| Compound | Symmetry | experiment | Theory | Result |
|---|---|---|---|---|
| Ba₂ThPuO₆ | I4/m, No. 87 | - | r2SCAN meta-GGA | cohesive energy 6.49 eV/atom; density 8.03 g/cm³; formation energy with spin-orbit coupling -3.473 eV/atom |
| LiSr₂MnH₆ | Fm3̄m, No. 225 | - | r2SCAN meta-GGA | cohesive energy 2.73 eV/atom; density 3.87 g/cm³ |
| Ba | Cmcm | Ba (Im-3m): cohesive energy 1.9 eV per atom (0 K), density 3.6 g/cm³ (298 K, from structural data) | r2SCAN meta-GGA | cohesive energy 2.01 eV/atom; density 3.45 g/cm³ |
| V₅Al₃ | I4/mmm, No. 139 | - | r2SCAN meta-GGA | cohesive energy 4.48 eV/atom; density 4.94 g/cm³ |
| UPo3 | P21/m | - | r2SCAN+rVV10 | cohesive energy 3.84 eV/atom; density 9.87 g/cm³; formation energy with spin-orbit coupling -0.441 eV/atom |
| Ba2PdSi | R3m | - | r2SCAN+rVV10 | cohesive energy 4.01 eV/atom; density 4.56 g/cm³ |
| KCl | Cmcm, No. 63 | KCl (Fm-3m): cohesive energy 155 kcal/mol | AFQMC | cohesive energy 3.285 eV/atom |
| NpCo₂GeC | Cmcm, No. 63 | - | r2SCAN meta-GGA | cohesive energy 5.37 eV/atom; density 10.6 g/cm³; formation energy with spin-orbit coupling -0.298 eV/atom |
| AuI₇ | P1̄, No. 2 | - | r2SCAN+rVV10 | cohesive energy 1.76 eV/atom; density 5.56 g/cm³; formation energy with spin-orbit coupling -0.008 eV/atom |
| BaMgP | P4/nmm, No. 129 | - | r2SCAN+rVV10 | cohesive energy 3.45 eV/atom; density 3.46 g/cm³ |